First-principles data

Calculations on the copper iron chromium oxide Cu₂FeCrO₄ [P3̄m1] with r²SCAN+U yield a valence-band effective DOS at 300 K of 8.5e+20 per cm³, a splitting between the top valence band and the next same-spin band of 0.00 eV and an energy separation between the spin-up and spin-down valence-band maxima of 0.01 eV. With r²SCAN+U, we obtain for SnW₃(PO₄)₆ [P1] a valence-band effective DOS at 300 K of 8e+20 per cm³, a splitting between the top valence band and the next same-spin band of 0.03 eV and an energy separation between the spin-up and spin-down valence-band maxima of 2.16 eV. Calculations on the magnesium cadmium plutonium oxide Mg₂CdPuO₆ [R3] with DFT (r2SCAN) yield a valence-band effective DOS at 300 K of 8.1e+20 per cm³, a splitting between the top valence band and the next same-spin band of 0.71 eV and an energy separation between the spin-up and spin-down valence-band maxima of 0.94 eV. Calculations on the rubidium plutonium oxide Rb₂PuO₃ [C2/m] with DFT (r2SCAN) yield a valence-band effective DOS at 300 K of 6.1e+20 per cm³, a splitting between the top valence band and the next same-spin band of 0.07 eV and an energy separation between the spin-up and spin-down valence-band maxima of 1.79 eV. With r²SCAN+rVV10, we obtain for Ba2NpTiS6 [Fm-3m] a valence-band effective DOS at 300 K of 9.3e+18 per cm³, a splitting between the top valence band and the next same-spin band of 0.06 eV and an energy separation between the spin-up and spin-down valence-band maxima of 0.33 eV. Calculations on CuCoMnO4 [P4122] with r²SCAN+U yield a valence-band effective DOS at 300 K of 1.8e+20 per cm³, a splitting between the top valence band and the next same-spin band of 0.00 eV and an energy separation between the spin-up and spin-down valence-band maxima of 0.43 eV. With DFT (r2SCAN), we obtain for the aluminum ruthenium fluoride AlRuF₆ [R3̄] a valence-band effective DOS at 300 K of 3.1e+21 per cm³, a splitting between the top valence band and the next same-spin band of 0.00 eV and an energy separation between the spin-up and spin-down valence-band maxima of 0.41 eV. With DFT (r2SCAN), we obtain for Hg2PuF8 [C2] a valence-band effective DOS at 300 K of 5.1e+20 per cm³, a splitting between the top valence band and the next same-spin band of 0.04 eV and an energy separation between the spin-up and spin-down valence-band maxima of 0.83 eV. With r²SCAN+rVV10, we obtain for the rubidium chromium selenide Rb₄CrSe₄ [P4₂/nmc] a valence-band effective DOS at 300 K of 6.2e+19 per cm³, a splitting between the top valence band and the next same-spin band of 0.07 eV and an energy separation between the spin-up and spin-down valence-band maxima of 0.56 eV. With r²SCAN+rVV10, we obtain for the potassium indium neptunium sulfide K₃InNp₂S₆ [C2/m] a valence-band effective DOS at 300 K of 7.8e+19 per cm³, a splitting between the top valence band and the next same-spin band of 0.00 eV and an energy separation between the spin-up and spin-down valence-band maxima of 2.14 eV. With r²SCAN+U, we obtain for NpMo2O6 [P42/mnm] a valence-band effective DOS at 300 K of 1.3e+20 per cm³, a splitting between the top valence band and the next same-spin band of 0.00 eV and an energy separation between the spin-up and spin-down valence-band maxima of 2.45 eV. Calculations on the rubidium tungsten chloride RbW₃Cl₉ [P3̄] with r²SCAN+U yield a valence-band effective DOS at 300 K of 2e+20 per cm³, a splitting between the top valence band and the next same-spin band of 0.01 eV and an energy separation between the spin-up and spin-down valence-band maxima of 0.00 eV. With r²SCAN+U, we obtain for Ni2Mn3Cr(PO4)6 [P1] a valence-band effective DOS at 300 K of 1.9e+20 per cm³, a splitting between the top valence band and the next same-spin band of 0.83 eV and an energy separation between the spin-up and spin-down valence-band maxima of 0.28 eV. With r²SCAN+rVV10, we obtain for FrEuBr3 [Cmcm] a valence-band effective DOS at 300 K of 3.1e+21 per cm³ and a splitting between the top valence band and the next same-spin band of 0.00 eV. With r²SCAN+U+rVV10, we obtain for the potassium sodium vanadium bromide KNa₂VBr₆ [R3] a valence-band effective DOS at 300 K of 5.8e+20 per cm³, a splitting between the top valence band and the next same-spin band of 0.06 eV and an energy separation between the spin-up and spin-down valence-band maxima of 0.41 eV. With r²SCAN+U, we obtain for columbite-type nickel(II) metavanadate a valence-band effective DOS at 300 K of 2.7e+20 per cm³, a splitting between the top valence band and the next same-spin band of 0.00 eV and an energy separation between the spin-up and spin-down valence-band maxima of 0.12 eV.